Simulation summary

formula  symmetry  theory  result
orthorhombic Cd2SSe  #26  PBEsol  unit-cell volume 211.8 Å³; number of formula units Z 2; volume per atom 26.48 Å³
monoclinic CoCr2Te4  #12  r2SCAN  volume of the conventional unit cell 324.6 Å³; number of formula units Z 2
rhombohedral ScMoC2  #166  PBEsol  unit-cell volume (hexagonal axes, Z = 3) 130.0 Å³
alpha-UB2C  -  PBEsol  cell volume V (Z = 2) 83.66 Å³